tetragonal C10H6CuN4NiS4 (space group P42/mmc) was studied in r2SCAN+rVV10, where its E_above_hull equals 326 meV atom⁻¹, its cohesive energy per atom equals 4.94 eV atom⁻¹ and its mass per unit volume equals 1.94 g/cm³. Within r2SCAN+rVV10, C13H16I2N4O (space group P-1) is found to have an E_above_hull of 191 meV atom⁻¹, a cohesive energy per atom of 4.66 eV atom⁻¹, a mass per unit volume of 2.09 g/cm³ and a formation energy with SOC of -0.146 eV atom⁻¹. rhombohedral ordered Bi2Te1.5Se1.5 (space group R3m) was studied in r2SCAN+rVV10, where its E_above_hull equals 1 meV atom⁻¹, its cohesive energy per atom equals 2.95 eV atom⁻¹, its mass per unit volume equals 7.56 g/cm³ and its formation energy with SOC equals -0.277 eV atom⁻¹. Within r2SCAN+rVV10, TaS2Br (space group Cmcm) is found to have an E_above_hull of 20 meV atom⁻¹, a cohesive energy per atom of 5.04 eV atom⁻¹, a mass per unit volume of 6.50 g/cm³ and a formation energy with SOC of -1.037 eV atom⁻¹.